crystal  symmetry  functional  bulk modulus B<sub>0</sub> [GPa]
Sr3Ga2Si4  C2/m  r2SCAN  54